Simulation summary

r²SCAN predicts that CaO5Ti2 (#63) has an ε_∞ of 3.43, an ε_0 − ε_∞ of 5.34, an index of refraction (n) of 1.85, an optical anisotropy Δn of 0.064, a below-gap reflectance of 0.089 and an α_el of 12.7 Å³ per formula unit.
HSE predicts that BaF3O2 (#2) has an ε_∞ of 2.64, an index of refraction (n) of 1.62, an optical anisotropy Δn of 0.461, a below-gap reflectance of 0.057 and an α_el of 8.42 Å³ per formula unit.
r²SCAN predicts that KCd(NO2)3 (R3) has an ε_∞ of 2.72, an ε_0 − ε_∞ of 4.75, an index of refraction (n) of 1.65, an optical anisotropy Δn of 0.001, a below-gap reflectance of 0.060 and an α_el of 13.0 Å³ per formula unit.
HSE gives Gd2O9W2 (#2) an ε_∞ of 4.32, an index of refraction (n) of 2.08, an optical anisotropy Δn of 0.180, a below-gap reflectance of 0.123 and an α_el of 20.5 Å³ per formula unit.
r²SCAN gives BaIn2ZrF8 (P2/m) (remark: has imaginary modes) an ε_∞ of 2.98, an index of refraction (n) of 1.73, an optical anisotropy Δn of 0.085, a below-gap reflectance of 0.071, an α_el of 21.4 Å³ per formula unit and an ω_LO,max of 557 1/cm.
r²SCAN+U and HSE06 gives NiO8V3 (#5) an ε_∞ of 3.41, an ε_0 − ε_∞ of 3.40, an index of refraction (n) of 1.85, an optical anisotropy Δn of 0.054, a below-gap reflectance of 0.088 and an α_el of 24.6 Å³ per formula unit.
HSE predicts that RbGd2CuSe4 (Cmcm) has an ε_∞ of 6.14, an index of refraction (n) of 2.48, an optical anisotropy Δn of 0.173, a below-gap reflectance of 0.181 and an α_el of 31.9 Å³ per formula unit.
HSE gives MgNi4O8 (#166) an ε_∞ of 6.67, an index of refraction (n) of 2.58, an optical anisotropy Δn of 0.868, a below-gap reflectance of 0.195 and an α_el of 20.9 Å³ per formula unit.
HSEsol gives Cu2ZnTiS4 (P-42m) an ε_∞ of 6.77, a wavenumber of the lowest optical phonon at the Γ point of 71 1/cm and a maximum phonon frequency ω_max at Γ (with NAC) of 494 1/cm.
r²SCAN and r²SCAN+rVV10 gives As3Cd4Cs (#123) an ε_∞ of 10.8, an ε_0 − ε_∞ of 11.6, an index of refraction (n) of 3.28, an optical anisotropy Δn of 0.533, a below-gap reflectance of 0.284 and an α_el of 39.9 Å³ per formula unit.
r²SCAN predicts that Na5NpO6 (C2/m) has an ε_∞ of 3.21, an ε_0 − ε_∞ of 7.99, an index of refraction (n) of 1.79, an optical anisotropy Δn of 0.032, a below-gap reflectance of 0.081 and an α_el of 15.6 Å³ per formula unit.
r²SCAN+rVV10 and PBEsol+U predicts that Bi4MnSe7 (#12) (remark: has imaginary modes) has an ε_∞ of 17.9, an index of refraction (n) of 4.23, an optical anisotropy Δn of 0.692, a below-gap reflectance of 0.381, an α_el of 66.7 Å³ per formula unit and an ω_LO,max of 229 1/cm.
r²SCAN+U and HSE06 predicts that CrO4Sb (#65) has an ε_∞ of 4.40, an ε_0 − ε_∞ of 5.96, an index of refraction (n) of 2.10, an optical anisotropy Δn of 0.170, a below-gap reflectance of 0.126 and an α_el of 8.22 Å³ per formula unit.
r²SCAN+rVV10 and HSE06 gives Ag2MnP2S6 (#15) an ε_∞ of 5.86, an index of refraction (n) of 2.42, an optical anisotropy Δn of 0.419, a below-gap reflectance of 0.173, an α_el of 33.4 Å³ per formula unit and an ω_LO,max of 584 1/cm.
HSE predicts that MoS6Se2W3 (#187) has an ε_∞ of 10.9, an index of refraction (n) of 3.30, an optical anisotropy Δn of 1.343, a below-gap reflectance of 0.286 and an α_el of 41.1 Å³ per formula unit.
HSE predicts that AgBaLaS3 (#63) has an ε_∞ of 5.52, an index of refraction (n) of 2.35, an optical anisotropy Δn of 0.141, a below-gap reflectance of 0.162 and an α_el of 22.3 Å³ per formula unit.
r²SCAN and HSE06 predicts that CrLa3O6S3W (#176) has an ε_∞ of 5.74, an ε_0 − ε_∞ of 14.5, an index of refraction (n) of 2.40, an optical anisotropy Δn of 0.188, a below-gap reflectance of 0.169 and an α_el of 31.4 Å³ per formula unit.
HSE gives Ba3Cs2Cu2S10Sb2 (#12) an ε_∞ of 5.27, an index of refraction (n) of 2.30, an optical anisotropy Δn of 0.274, a below-gap reflectance of 0.155 and an α_el of 70.0 Å³ per formula unit.
r²SCAN gives seligmannite AsCuPbS3 an ε_∞ of 8.40.
r²SCAN and r²SCAN+rVV10 gives Br6Na3Y (#14) an ε_∞ of 3.08, an ε_0 − ε_∞ of 8.22, an index of refraction (n) of 1.76, an optical anisotropy Δn of 0.012, a below-gap reflectance of 0.075 and an α_el of 28.0 Å³ per formula unit.
HSE predicts that BaFeN2 (#64) has an ε_∞ of 9.32, an index of refraction (n) of 3.05, an optical anisotropy Δn of 0.956, a below-gap reflectance of 0.257 and an α_el of 11.1 Å³ per formula unit.
r²SCAN gives tetragonal CaO3Ti (#140) (remark: has imaginary modes) an ε_∞ of 5.65, an index of refraction (n) of 2.38, an optical anisotropy Δn of 0.010, a below-gap reflectance of 0.166, an α_el of 8.11 Å³ per formula unit and an ω_LO,max of 814 1/cm. Experimentally, CaO3Ti (Pnma) has an electronic permittivity of 6 (300 K). Experimentally, CaO3Ti (perovskite, Pnma) has a refractive index of 2.34 (mean index) and a size of the birefringence of 0.017 (at 589 nm).
r²SCAN and r²SCAN+rVV10 gives Ca6N2Te3 (#167) an ε_∞ of 6.00, an ε_0 − ε_∞ of 7.82, an index of refraction (n) of 2.45, an optical anisotropy Δn of 0.047, a below-gap reflectance of 0.177 and an α_el of 40.3 Å³ per formula unit.
r²SCAN and HSE06 gives Gd6MoO12 (#148) an ε_∞ of 4.32, an ε_0 − ε_∞ of 24.6, an index of refraction (n) of 2.08, an optical anisotropy Δn of 0.057, a below-gap reflectance of 0.123 and an α_el of 33.5 Å³ per formula unit.